First-principles data

At the PBEsol level, ZrCuGeAs in P4/nmm shows a product of λ and the phonons' mean square energy of 70 meV² and a logarithmic mean energy of the phonons that couple of 20.7 meV. At the PBEsol level, tetragonal GeP shows a product of λ and the phonons' mean square energy of 218 meV² and a logarithmic mean energy of the phonons that couple of 21.3 meV. According to PBEsol, TlCu2Se2 in I4/mmm has a product of λ and the phonons' mean square energy of 52 meV² and a logarithmic mean energy of the phonons that couple of 9.3 meV.